PBEsol predicts that BaSb2O6 in P-31m, no. 162 has a volume of the unit cell of 141.7 Å³, a number of formula units Z of 1 and a volume per atom of 15.75 Å³. LDA gives Al3BN2P2 in P-4m2, no. 115 a volume of the unit cell of 100.6 Å³, a number of atoms in the cell of 8 and a volume per atom of 12.58 Å³.